Computed values

[r²SCAN] chalcopyrite CuAlSe2 [I-42d]: cell volume (Z = 4) = 345.6 Å³
[r²SCAN] Y2ScCu9 [R-3m]: cell volume (hexagonal axes) = 546.5 Å³, number of atoms in the cell = 36
[MACE-MPA-0+D3(BJ) (machine-learned potential)] Sb6Se6TeS2 [Cm]: cell volume (Z = 2) = 791.2 Å³, volume per atom = 26.37 Å³
[SCAN+rVV10] BaAgP [P63/mmc]: cell volume (Z = 2) = 153.9 Å³